HgZn7S7Se [P3m1, trigonal] by DFT (PBEsol) → volume of the unit cell 323.7 Å³, number of formula units Z 1
V3GeN [Cmcm, orthorhombic] by DFT (r2SCAN) → volume of the unit cell 234.6 Å³, number of atoms in the cell 20
TlYW2O8 [C2/c] by r2SCAN+rVV10 → volume of the unit cell (Z = 4) 630.7 Å³
Mg4Ni3Ga2O10 [C2/m] by hybrid DFT (HSE06) → volume of the unit cell 362.1 Å³, number of formula units Z 2
CdP4 (cadmium tetraphosphide) [P2_1/c, monoclinic] by SevenNet-0 (machine-learned potential) → volume of the unit cell 209.3 Å³, number of atoms in the cell 10
Mo3WSi8 [Immm, orthorhombic] by DFT (r2SCAN) → volume of the unit cell (24 atoms) 321.5 Å³
Li7Si2 [Fm-3m, cubic] by DFT (r2SCAN) → volume of the unit cell 555.5 Å³, number of formula units Z 4, volume per atom 15.43 Å³
KSb5S8 [Pc, monoclinic] by DFT (r2SCAN) → volume of the unit cell (Z = 4) 1519 Å³
RbAg2NbCl8 [P-1, triclinic] by r2SCAN+rVV10 → volume of the unit cell (12 atoms) 327.6 Å³
HfTa4Nb5 [P4/mmm, tetragonal] by PET-OMat-S (machine-learned potential) → volume of the unit cell 186.4 Å³, number of formula units Z 1
WC-type ZrSe by DFT (PBEsol) → volume of the unit cell 38.83 Å³, number of atoms in the cell 2, volume per atom 19.42 Å³
TiNbAl6 [C2/m, monoclinic] by SevenNet-l3i5 (machine-learned potential) → volume of the unit cell (Z = 2) 256.2 Å³
Co3PdMn3 [R3] by DFT (PBEsol) → volume of the unit cell (hexagonal axes, 21 atoms) 226.9 Å³
PbGeTeO6 [P312, trigonal] by SevenNet-0 (machine-learned potential) → volume of the unit cell (9 atoms) 128.4 Å³
Co8SiGe3 [Pm-3m] by DFT (r2SCAN) (remark: doubtful) → volume of the unit cell 153.6 Å³, number of atoms in the cell 12, volume per atom 12.80 Å³
Ba2AgSb [Fm-3m, cubic] by SevenNet-l3i5 (machine-learned potential) → volume of the unit cell (Z = 4) 596.5 Å³
CSe2 (carbon diselenide) [Cmce, orthorhombic] by DFT (LDA) → volume of the unit cell (Z = 4) 294.2 Å³, volume per atom 24.51 Å³
Mg2Sn2S3Se [R-3m, rhombohedral] by PET-OMAD-S (machine-learned potential) → volume of the unit cell (hexagonal axes) 506.3 Å³, number of atoms in the cell 24
Ba3Ir2Ga3 [Cmcm, orthorhombic] by DFT (r2SCAN) → volume of the unit cell (Z = 4) 865.0 Å³, volume per atom 27.03 Å³
Ti3NbSi2 [Cmme, orthorhombic] by DFT (PBEsol) → volume of the unit cell 367.5 Å³, number of formula units Z 4
Lu3GeS2 [Immm] by DFT (r2SCAN) → volume of the unit cell (Z = 2) 251.0 Å³
PbCaSn2O6 [P4/mmm, tetragonal] by SevenNet-l3i5 (machine-learned potential) → volume of the unit cell 137.4 Å³, number of atoms in the cell 10
La2CoTcO6 [P2_1/c, monoclinic] by r2SCAN+U → volume of the unit cell 253.4 Å³, number of atoms in the cell 20, volume per atom 12.67 Å³
ScSi2NbO8 [I-4m2, tetragonal] by DFT (r2SCAN) → volume of the unit cell 249.8 Å³, number of formula units Z 2
As2O3 (arsenic trioxide) [C2, monoclinic] by r2SCAN+D4 → volume of the unit cell 649.6 Å³, number of formula units Z 8
ZrW3O8 [P-4m2, tetragonal] by DFT (PBE) → volume of the unit cell (Z = 1) 145.0 Å³, volume per atom 12.08 Å³
NaScSe2 [R3m, rhombohedral] by DFT (LDA) → volume of the unit cell (hexagonal axes, 12 atoms) 265.7 Å³
PbZn4S4Te [Imm2, orthorhombic] by DFT (r2SCAN) → volume of the unit cell (20 atoms) 474.0 Å³, volume per atom 23.70 Å³
HfCoGe2Si2 [R3m, rhombohedral] by AM05 → volume of the unit cell (hexagonal axes) 285.2 Å³, number of atoms in the cell 18
HgP2 [P-3m1, trigonal] by r2SCAN+D4 → volume of the unit cell (Z = 1) 69.27 Å³
Cu3Au-type VPt3 by PET-OMat-S (machine-learned potential) → volume of the unit cell (Z = 1) 60.10 Å³, volume per atom 15.02 Å³
Mg2CoRuP2 [Ibam, orthorhombic] by DFT (r2SCAN) → volume of the unit cell 353.5 Å³, number of formula units Z 4